At the DFT-r2SCAN level, MgHgZn2S4 [I-42m] shows a max. EO coefficient rij of 4.48 pm/V, a maximum n³r of 58.0 pm/V and a highest n³r normalized by the relative permittivity in the field direction of 5.86 pm/V.
According to r2SCAN and r2SCAN+rVV10, BaS3 [P2_12_12] has a max. EO coefficient rij of 0.50 pm/V, a maximum n³r of 7.94 pm/V and a highest n³r normalized by the relative permittivity in the field direction of 0.85 pm/V.
According to DFT-r2SCAN, AgZnPS4 [Pna21] has a max. EO coefficient rij of 3.25 pm/V, a maximum n³r of 46.4 pm/V and a highest n³r normalized by the relative permittivity in the field direction of 5.32 pm/V.
At the DFT-r2SCAN level, Cu2GaAlS4 [I-4] shows a max. EO coefficient rij of 1.15 pm/V, a maximum n³r of 19.7 pm/V and a highest n³r normalized by the relative permittivity in the field direction of 2.26 pm/V.
According to DFT-r2SCAN, InAlP2 [P-4m2] has a max. EO coefficient rij of 1.71 pm/V, a maximum n³r of 41.3 pm/V and a highest n³r normalized by the relative permittivity in the field direction of 3.78 pm/V.
According to r2SCAN and r2SCAN+rVV10, Mg3CdSe4 [P-43m] has a max. EO coefficient rij of 1.50 pm/V, a maximum n³r of 15.3 pm/V, a highest n³r normalized by the relative permittivity in the field direction of 2.10 pm/V and a refractive index (RI) of 2.166.
According to DFT-r2SCAN, Zr2(AsO4)2(SO4) [Cc] has a max. EO coefficient rij of 1.35 pm/V, a maximum n³r of 6.63 pm/V and a highest n³r normalized by the relative permittivity in the field direction of 0.74 pm/V.
At the r2SCAN and r2SCAN+rVV10 level, Sr2ZnAs2 [Cmc2_1] shows a max. EO coefficient rij of 0.97 pm/V, a maximum n³r of 26.0 pm/V and a highest n³r normalized by the relative permittivity in the field direction of 1.54 pm/V.
At the DFT-r2SCAN level, Bi2MgTiO6 [P1] shows a max. EO coefficient rij of 22.1 pm/V, a maximum n³r of 257 pm/V and a highest n³r normalized by the relative permittivity in the field direction of 8.46 pm/V.